DFT results

Interstitial Zn in Bi4SeS5 (space group C2/m) was studied in the study of a defect (r2SCAN+rVV10, against HSE06's band edges), where its defect formation energy for a midgap Fermi level, minimized over the allowed atomic chemical potentials equals -1.08 eV and its interstitial formation energy at mid-gap (elemental reference) equals -2.27 eV. Within DFT (r2SCAN), the hafnium iron ruthenium silicide HfFeRuSi (space group F-43m, cubic) is found to have a shear elastic modulus of 121 GPa, an E of 309 GPa, a Poisson's coefficient ν of 0.28, a mass density of 11.1 g/cm³, a B of 235 GPa and an A^U of 0.08. Cu2HgGeTeS3 (space group Cm) was studied in r2SCAN + spin-orbit coupling, where its hole-band spin splitting equals 75 meV, its valence-band spin-splitting constant equals 1.8 eV Å, its CB spin splitting equals 28 meV and its spin-splitting parameter α of the conduction band equals 1.2 eV Å. Within r2SCAN+U, Mn$_3$O$_5$F (space group C2/m, monoclinic) is found to have an elastic stiffness constant C$_{11}$ of 361 GPa, an elastic stiffness constant C$_{12}$ of 90.8 GPa, an elastic stiffness constant C$_{13}$ of 161 GPa, an elastic stiffness constant C$_{22}$ of 437 GPa, an elastic stiffness constant C$_{23}$ of 88.7 GPa and an elastic stiffness constant C$_{33}$ of 385 GPa. intermetallic Sc$_4$RhIn (space group F-43m, cubic) was studied in DFT (r2SCAN), where its Sc–Rh nearest-neighbor distance equals 2.64 Å and its Sc–In nearest-neighbor distance equals 3.00 Å. Within DFT (r2SCAN), intermetallic NiSn$_2$ (space group Cmce, orthorhombic) is found to have a free-carrier plasma frequency of 5.01 eV, an rms Fermi velocity ⟨v_F²⟩^(1/2) of 7.05 ×10⁵ m/s, a ρλ of 14.8 ×10⁻¹⁶ Ω m², a lowest Drude plasma frequency of 3.84 eV, a largest intraband plasma frequency of 5.59 eV and a ρλ along the most favorable axis of 12.7 ×10⁻¹⁶ Ω m². Within Boltzmann equation in r2SCAN, the calcium copper cobalt nitride Ca$_2$CuCoN$_2$ (space group Pmmm, orthorhombic) (remark: without scattering by spins) is found to have a κ$_L$ anisotropy (max/min) at 300 K from the r²SCAN phonon BTE of 4.70, a smallest principal value of the lattice thermal conductivity tensor at 300 K from the Boltzmann transport equation with r²SCAN of 6.22 W/(m K) and a Tr(κ$_L$)/3 (r2SCAN, T = 300 K) of 18.43 W/(m K). Within r2SCAN+rVV10, C22H16Ag4N14O12 (space group P-1) is found to have a N–H nearest-neighbor distance of 1.03 Å, a C–H nearest-neighbor distance of 1.08 Å, a C–O nearest-neighbor distance of 1.23 Å, a C–N nearest-neighbor distance of 1.34 Å, a nearest-neighbour C–C distance of 1.38 Å and an Ag–N nearest-neighbor distance of 2.12 Å. a-S$_{50}$Sb$_{35}$Se$_8$Ge$_7$ was studied in r2SCAN+rVV10 (remark: a learned potential made the glass), where its electronic contribution to the dielectric constant equals 7.83 and its relative permittivity ε$_r$ (static) equals 20.4. the strontium scandium palladium arsenide Sr$_2$ScPd$_3$As$_4$ (space group P-4m2, tetragonal) was studied in DFT (r2SCAN), where its unscreened Drude plasma energy equals 3.00 eV, its lowest of the three principal unscreened plasma energies equals 1.19 eV, its lowest plasmon energy equals 14.65 eV, its absorptance averaged over the solar spectrum in the opaque limit equals 55 %, its T$_{vis}$ of a 10 nm film equals 43 % and its width of the hyperbolic frequency range equals 0.00 eV. Within r2SCAN+rVV10, a neutral Ag vacancy in C16H12Ag2N8 (space group P-1) (Ag-rich) is found to have an E$_f$ (unrelaxed) of 1.74 eV and a total magnetic moment change ΔM of 1 Bohr magnetons. Within r2SCAN+rVV10 with HSE06 band edges, a C vacancy defect (VC) in C$_{10}$H$_{10}$Na$_2$O$_8$S$_2$ (space group P2$_1$/c, monoclinic) (Wyckoff position 4e at (0.49, 0.13, 0.85), chemical potentials fixed by the host's decomposition products) is found to have a defect formation energy at the valence band maximum (q = +1) of 1.01 eV, a defect formation energy at the valence band maximum (q = 0) of 0.14 eV and a defect formation energy at the valence band maximum (q = -1) of 4.44 eV. the calcium magnesium phosphide CaMg$_2$P$_2$ (space group P-3m1, trigonal) was studied in DFT (r2SCAN), where its bulk modulus B equals 61 GPa. Within r2SCAN+rVV10, KRbSbF$_5$ (space group Cmcm, orthorhombic) is found to have a conduction-band effective mass of 1.40 mₑ. Within DFT (r2SCAN), intermetallic Sc$_4$PtAu$_3$ (space group Pmm2, orthorhombic) is found to have a resistivity–mean free path product along the worst axis of 18.1 ×10⁻¹⁶ Ω m². the cobalt nickel aluminum germanide Co$_3$Ni$_3$Al$_5$Ge (space group Cmm2, orthorhombic) was studied in DFT (PBEsol), where its net magnetization equals 0.13 Bohr magnetons per atom.